DFT results

Task: estimate the DFT (r2SCAN) result for GaCo2La (space group #51).
Answer: Fermi-level DOS projected onto La 5d orbitals (per eV per La atom) 0.61, Fermi-level DOS projected onto La 4f orbitals (per eV per La atom) 0.12, Fermi-level DOS projected onto Co 3d orbitals (per eV per Co atom) 0.84, Fermi-level DOS projected onto Ga 4s orbitals (per eV per Ga atom) 0.052 and Fermi-level DOS projected onto Ga 4p orbitals (per eV per Ga atom) 0.58

Q: What does DFT (r2SCAN) give for LaCuGa3 (space group I-4m2)?
A: The Fermi-level DOS projected onto La 5d orbitals (per eV per La atom) is 0.44, the Fermi-level DOS projected onto La 4f orbitals (per eV per La atom) is 0.075, the Fermi-level DOS projected onto Cu 3d orbitals (per eV per Cu atom) is 0.085, the Fermi-level DOS projected onto Ga 4s orbitals (per eV per Ga atom) is 0.016 and the Fermi-level DOS projected onto Ga 4p orbitals (per eV per Ga atom) is 0.20.

Q: What does DFT (r2SCAN) give for GaPt6Mo (space group #123)?
A: The Fermi-level DOS projected onto Mo 4d orbitals (per eV per Mo atom) is 1.03, the Fermi-level DOS projected onto Pt 5d orbitals (per eV per Pt atom) is 0.47, the Fermi-level DOS projected onto Ga 4s orbitals (per eV per Ga atom) is 0.009 and the Fermi-level DOS projected onto Ga 4p orbitals (per eV per Ga atom) is 0.20.

Q: What does DFT (r2SCAN) give for Sc2Si (space group #189)?
A: The Fermi-level DOS projected onto Sc 3d orbitals (per eV per Sc atom) is 0.61 and the Fermi-level DOS projected onto Si 3p orbitals (per eV per Si atom) is 0.13.

Task: estimate the DFT (r2SCAN) result for Pd8InTe2 (space group C2/m).
Answer: Fermi-level DOS projected onto Pd 4d orbitals (per eV per Pd atom) 0.30, Fermi-level DOS projected onto In 5s orbitals (per eV per In atom) 0.13, Fermi-level DOS projected onto In 5p orbitals (per eV per In atom) 0.18, Fermi-level DOS projected onto Te 5s orbitals (per eV per Te atom) 0.041 and Fermi-level DOS projected onto Te 5p orbitals (per eV per Te atom) 0.47

Q: What does DFT (r2SCAN) give for HfFeP (space group Pnma)?
A: The Fermi-level DOS projected onto Hf 5d orbitals (per eV per Hf atom) is 0.41, the Fermi-level DOS projected onto Fe 3d orbitals (per eV per Fe atom) is 0.61 and the Fermi-level DOS projected onto P 3p orbitals (per eV per P atom) is 0.071.

Task: estimate the DFT (r2SCAN) result for Cr2Mo (space group #227).
Answer: Fermi-level DOS projected onto Mo 4d orbitals (per eV per Mo atom) 1.63 and Fermi-level DOS projected onto Cr 3d orbitals (per eV per Cr atom) 1.14

Task: estimate the DFT (r2SCAN) result for AgPt2Pd3 (space group #123).
Answer: Fermi-level DOS projected onto Pd 4d orbitals (per eV per Pd atom) 1.19, Fermi-level DOS projected onto Pt 5d orbitals (per eV per Pt atom) 1.48 and Fermi-level DOS projected onto Ag 4d orbitals (per eV per Ag atom) 0.096

Q: What does DFT (r2SCAN) give for Au2Ca4N (space group #139)?
A: The Fermi-level DOS projected onto Ca 3d orbitals (per eV per Ca atom) is 0.24, the Fermi-level DOS projected onto Au 5d orbitals (per eV per Au atom) is 0.015 and the Fermi-level DOS projected onto N 2p orbitals (per eV per N atom) is 0.12.

Q: What does DFT (r2SCAN) give for Pd5GeP (space group P4/mmm)?
A: The Fermi-level DOS projected onto Pd 4d orbitals (per eV per Pd atom) is 0.29, the Fermi-level DOS projected onto Ge 4s orbitals (per eV per Ge atom) is 0.053, the Fermi-level DOS projected onto Ge 4p orbitals (per eV per Ge atom) is 0.66 and the Fermi-level DOS projected onto P 3p orbitals (per eV per P atom) is 0.30.

Q: What does DFT (r2SCAN) give for AuPdBa2 (space group #123)?
A: The Fermi-level DOS projected onto Ba 5d orbitals (per eV per Ba atom) is 0.64, the Fermi-level DOS projected onto Pd 4d orbitals (per eV per Pd atom) is 0.072 and the Fermi-level DOS projected onto Au 5d orbitals (per eV per Au atom) is 0.036.

Task: estimate the DFT (r2SCAN) result for Rh2CoSe4 (space group #12).
Answer: Fermi-level DOS projected onto Co 3d orbitals (per eV per Co atom) 0.047, Fermi-level DOS projected onto Rh 4d orbitals (per eV per Rh atom) 0.016 and Fermi-level DOS projected onto Se 4p orbitals (per eV per Se atom) 0.013

Q: What does DFT (r2SCAN) give for Sc2HfAs3 (space group I4/mmm)?
A: The Fermi-level DOS projected onto Sc 3d orbitals (per eV per Sc atom) is 0.33, the Fermi-level DOS projected onto Hf 5d orbitals (per eV per Hf atom) is 0.53, the Fermi-level DOS projected onto As 4s orbitals (per eV per As atom) is 0.004 and the Fermi-level DOS projected onto As 4p orbitals (per eV per As atom) is 0.080.

Task: estimate the r2SCAN+rVV10 result for Sn4Sb2P (space group #166).
Answer: Fermi-level DOS projected onto Sn 5s orbitals (per eV per Sn atom) 0.097, Fermi-level DOS projected onto Sn 5p orbitals (per eV per Sn atom) 0.17, Fermi-level DOS projected onto Sb 5s orbitals (per eV per Sb atom) 0.019, Fermi-level DOS projected onto Sb 5p orbitals (per eV per Sb atom) 0.31 and Fermi-level DOS projected onto P 3p orbitals (per eV per P atom) 0.27

Task: estimate the DFT (r2SCAN) result for Rh2FeMg (space group #225).
Answer: Fermi-level DOS projected onto Fe 3d orbitals (per eV per Fe atom) 0.36 and Fermi-level DOS projected onto Rh 4d orbitals (per eV per Rh atom) 0.46

Task: estimate the DFT (r2SCAN) result for CoTh2C (space group #63).
Answer: Fermi-level DOS projected onto Th 6d orbitals (per eV per Th atom) 0.49, Fermi-level DOS projected onto Th 5f orbitals (per eV per Th atom) 0.14, Fermi-level DOS projected onto Co 3d orbitals (per eV per Co atom) 0.66 and Fermi-level DOS projected onto C 2p orbitals (per eV per C atom) 0.12

Task: estimate the DFT (r2SCAN) result for Ga3PdScY2Ge2 (space group #38).
Answer: Fermi-level DOS projected onto Ge 4p orbitals (per eV per Ge atom) 0.17

Q: What does DFT (r2SCAN) give for In3CuLa3 (space group #12)?
A: The Fermi-level DOS projected onto La 5d orbitals (per eV per La atom) is 0.76, the Fermi-level DOS projected onto La 4f orbitals (per eV per La atom) is 0.077, the Fermi-level DOS projected onto Cu 3d orbitals (per eV per Cu atom) is 0.11, the Fermi-level DOS projected onto In 5s orbitals (per eV per In atom) is 0.017 and the Fermi-level DOS projected onto In 5p orbitals (per eV per In atom) is 0.55.

Task: estimate the DFT (r2SCAN) result for Au2Pd5Te (space group #139).
Answer: Fermi-level DOS projected onto Pd 4d orbitals (per eV per Pd atom) 0.57, Fermi-level DOS projected onto Au 5d orbitals (per eV per Au atom) 0.15, Fermi-level DOS projected onto Te 5s orbitals (per eV per Te atom) 0.099 and Fermi-level DOS projected onto Te 5p orbitals (per eV per Te atom) 0.82

Q: What does DFT (r2SCAN) give for Ir4TaCa2Ge3 (space group #115)?
A: The Fermi-level DOS projected onto Ca 3d orbitals (per eV per Ca atom) is 0.42, the Fermi-level DOS projected onto Ta 5d orbitals (per eV per Ta atom) is 1.06, the Fermi-level DOS projected onto Ir 5d orbitals (per eV per Ir atom) is 0.51, the Fermi-level DOS projected onto Ge 4s orbitals (per eV per Ge atom) is 0.045 and the Fermi-level DOS projected onto Ge 4p orbitals (per eV per Ge atom) is 0.39.

Q: What does DFT (r2SCAN) give for PdRu6Ta5 (space group #71)?
A: The Fermi-level DOS projected onto Ta 5d orbitals (per eV per Ta atom) is 0.47, the Fermi-level DOS projected onto Ru 4d orbitals (per eV per Ru atom) is 0.41 and the Fermi-level DOS projected onto Pd 4d orbitals (per eV per Pd atom) is 0.20.

Task: estimate the r2SCAN+rVV10 result for Sr5Bi3 (space group P63/mcm).
Answer: Fermi-level DOS projected onto Sr 4d orbitals (per eV per Sr atom) 0.061, Fermi-level DOS projected onto Bi 6s orbitals (per eV per Bi atom) 0.002 and Fermi-level DOS projected onto Bi 6p orbitals (per eV per Bi atom) 0.018

Q: What does DFT (r2SCAN) give for PbTlCd2Eu4 (space group #123)?
A: The Fermi-level DOS projected onto Eu 5d orbitals (per eV per Eu atom) is 0.34, the Fermi-level DOS projected onto Eu 4f orbitals (per eV per Eu atom) is 0.40, the Fermi-level DOS projected onto Cd 4d orbitals (per eV per Cd atom) is 0.005, the Fermi-level DOS projected onto Tl 6s orbitals (per eV per Tl atom) is 0.031, the Fermi-level DOS projected onto Tl 6p orbitals (per eV per Tl atom) is 0.75 and the Fermi-level DOS projected onto Pb 6s orbitals (per eV per Pb atom) is 0.031.

Task: estimate the DFT (r2SCAN) result for Pt6MgY (space group #123).
Answer: Fermi-level DOS projected onto Y 4d orbitals (per eV per Y atom) 0.34 and Fermi-level DOS projected onto Pt 5d orbitals (per eV per Pt atom) 0.91

Q: What does DFT (r2SCAN) give for La3Ni (space group Pnma)?
A: The Fermi-level DOS projected onto La 5d orbitals (per eV per La atom) is 0.83, the Fermi-level DOS projected onto La 4f orbitals (per eV per La atom) is 0.090 and the Fermi-level DOS projected onto Ni 3d orbitals (per eV per Ni atom) is 0.30.

Q: What does DFT (r2SCAN) give for ScHfSb2 (space group R-3m)?
A: The Fermi-level DOS projected onto Sc 3d orbitals (per eV per Sc atom) is 0.60, the Fermi-level DOS projected onto Hf 5d orbitals (per eV per Hf atom) is 1.03, the Fermi-level DOS projected onto Sb 5s orbitals (per eV per Sb atom) is 0.007 and the Fermi-level DOS projected onto Sb 5p orbitals (per eV per Sb atom) is 0.11.

Q: What does DFT (r2SCAN) give for NbN (space group P-62m)?
A: The Fermi-level DOS projected onto Nb 4d orbitals (per eV per Nb atom) is 0.19 and the Fermi-level DOS projected onto N 2p orbitals (per eV per N atom) is 0.027.

Q: What does r2SCAN+rVV10 give for GaY8P3Te4 (space group #166)?
A: The Fermi-level DOS projected onto Y 4d orbitals (per eV per Y atom) is 0.49, the Fermi-level DOS projected onto Ga 4s orbitals (per eV per Ga atom) is 0.003, the Fermi-level DOS projected onto Ga 4p orbitals (per eV per Ga atom) is 0.32, the Fermi-level DOS projected onto P 3p orbitals (per eV per P atom) is 0.050, the Fermi-level DOS projected onto Te 5s orbitals (per eV per Te atom) is 0.002 and the Fermi-level DOS projected onto Te 5p orbitals (per eV per Te atom) is 0.081.

Q: What does DFT (r2SCAN) give for YIrSi (space group Pnma)?
A: The Fermi-level DOS projected onto Y 4d orbitals (per eV per Y atom) is 0.38, the Fermi-level DOS projected onto Ir 5d orbitals (per eV per Ir atom) is 0.30 and the Fermi-level DOS projected onto Si 3p orbitals (per eV per Si atom) is 0.21.

Q: What does DFT (r2SCAN) give for Hf5MnN6 (space group #12)?
A: The Fermi-level DOS projected onto Mn 3d orbitals (per eV per Mn atom) is 0.16, the Fermi-level DOS projected onto Hf 5d orbitals (per eV per Hf atom) is 0.46 and the Fermi-level DOS projected onto N 2p orbitals (per eV per N atom) is 0.096.

Q: What does DFT (r2SCAN) give for Co3Te4 (space group C2/m)?
A: The Fermi-level DOS projected onto Co 3d orbitals (per eV per Co atom) is 0.44, the Fermi-level DOS projected onto Te 5s orbitals (per eV per Te atom) is 0.012 and the Fermi-level DOS projected onto Te 5p orbitals (per eV per Te atom) is 0.22.

Q: What does DFT (r2SCAN) give for V4NiPt5 (space group P4/mmm)?
A: The Fermi-level DOS projected onto V 3d orbitals (per eV per V atom) is 1.03, the Fermi-level DOS projected onto Ni 3d orbitals (per eV per Ni atom) is 1.36 and the Fermi-level DOS projected onto Pt 5d orbitals (per eV per Pt atom) is 0.28.